Computed values

I4/mmm SnF4(001) on I-42d AgInTe2(001) was studied in r2SCAN+rVV10 with HSE06 band edges, where its hole barrier from the film into the substrate equals -5.47 eV and its electron barrier from the substrate into the film equals -0.720 eV.
Within r2SCAN+rVV10 with HSE06 band edges, Te(10-10) (P3_121) deposited on BN(0001) (P6_3/mmc) is found to have a hole barrier from the film into the substrate of 2.14 eV and an electron barrier from the substrate into the film of -2.97 eV.
R-3m CaCN2(01-12) on Fd-3m Si(110), fit 2 was studied in r2SCAN+rVV10 with HSE06 band edges, where its hole barrier from the film into the substrate equals -3.04 eV and its electron barrier from the substrate into the film equals 0.698 eV.
Within r2SCAN+rVV10 with HSE06 band edges, LaOF(001) (P4/nmm) deposited on SiC(110) (F-43m) is found to have a hole barrier from the film into the substrate of -2.61 eV and an electron barrier from the substrate into the film of 1.56 eV.